| Crystal | Space group | Theory | Result |
|---|---|---|---|
| C12H32S2Si4 | P-1, no. 2 | r²SCAN+rVV10 | sulfur 3p band centre (filled states only, valence band top at zero) -2.71 eV |
| Rb3SbSe4 | Pnma, no. 62 | r²SCAN+rVV10 | selenium 4p band centre (filled states only, valence band top at zero) -1.17 eV |
| AgPbBiCl6 | P-31c, no. 163 | r²SCAN+rVV10 | bismuth 6s band centre (filled states only, valence band top at zero) -9.69 eV; Bi 6p PDOS per atom integrated over occupied states 1.8; Cl 3p PDOS per atom integrated over occupied states 5.5; chlorine 3p band centre (filled states only, valence band top at zero) -2.62 eV |
| SrCeCuTe3 | Cmcm, no. 63 | r²SCAN+rVV10 | tellurium 5s band centre (filled states only, valence band top at zero) -11.11 eV; Te 5p PDOS per atom integrated over occupied states 4.8; tellurium 5p band centre (filled states only, valence band top at zero) -2.71 eV |